Crystal & Symmetry & Method & Result \\
\hline
triclinic As4 Bi1 Cd7 P12 Si8 & P1 & r2SCANh & unit cell volume 707.2 Å³; number of formula units Z 1 \\
orthorhombic Au6 Ge1 Si1 Y4 & Fmm2 & r²SCAN & unit cell volume 1011 Å³; number of formula units Z 4 \\
tetragonal Ag1 Au2 Sn1 & P4/mmm & LDA & unit cell volume 72.92 Å³; number of atoms in the cell 4; volume per atom 18.23 Å³ \\
NaW2O6F & Imma & r²SCAN & unit cell volume 539.6 Å³; number of formula units Z 4 \\
Mg7ZnO8 & P2/m & r²SCAN & unit cell volume (16 atoms) 148.8 Å³; volume per atom 9.299 Å³ \\
Ba2ZnS3 & Pnma & HSE06 & unit cell volume 645.1 Å³; number of atoms in the cell 24; volume per atom 26.88 Å³ \\
tetragonal Al2 Ga1 P3 & I-4m2 & PBEsol & unit cell volume 244.2 Å³; number of formula units Z 2 \\
Ti5NbC2 & Pm & PET-MAD-S 1.6 (machine-learned potential) & unit cell volume (8 atoms) 116.7 Å³ \\
Ta2Sb3As & P1 & r²SCAN & unit cell volume 128.8 Å³; number of formula units Z 1; volume per atom 21.47 Å³ \\
rhombohedral Cs1 H2 Li1 & R3m & optB88-vdW & unit cell volume (hexagonal axes, 12 atoms) 236.2 Å³ \\
InAl4AsSbP3 & Cm & HSE06 & unit cell volume (20 atoms) 469.7 Å³; volume per atom 23.48 Å³ \\
BaZrP2O8 & P-3m1 & SevenNet-0 (machine-learned potential) & unit cell volume (Z = 1) 189.3 Å³ \\
tetragonal Si1 Ta1 Zr1 & I4/mmm & r²SCAN & unit cell volume (Z = 4) 211.1 Å³; volume per atom 17.59 Å³ \\
orthorhombic Al4 N5 Sc1 & Imm2 & r²SCAN & unit cell volume 223.1 Å³; number of formula units Z 2 \\
orthorhombic Co3 Ni1 Si8 & Cmmm & PW91 & unit cell volume (24 atoms) 314.1 Å³ \\
Bi2STe2 & Cm & rev-vdW-DF2 & unit cell volume (Z = 4) 622.0 Å³ \\
orthorhombic barium indate & Ima2 & PBEsol & unit cell volume 604.0 Å³; number of atoms in the cell 36; volume per atom 16.78 Å³ \\
C18H16 & C2/c & r2SCAN+rVV10 & unit cell volume 1155 Å³; number of atoms in the cell 136 \\
trigonal Al3 As1 N2 & P3m1 & PBEsol & unit cell volume (Z = 2) 165.2 Å³; volume per atom 13.76 Å³ \\
tetragonal Ag1 K2 Na1 Te2 & P-4m2 & r²SCAN & unit cell volume (6 atoms) 193.4 Å³ \\
orthorhombic Bi2 Na8 Se1 & Immm & r2SCAN+rVV10 & unit cell volume (22 atoms) 602.8 Å³ \\
trigonal Ag3 Li1 Mg2 & P-3m1 & r²SCAN & unit cell volume (6 atoms) 103.6 Å³ \\
monoclinic O6 Si1 Th2 & C2/c & r²SCAN & unit cell volume (Z = 4) 461.5 Å³ \\
rhombohedral O3 Sb1 Ti1 & R3m & PBEsol & unit cell volume (hexagonal axes, Z = 3) 193.4 Å³; volume per atom 12.89 Å³ \\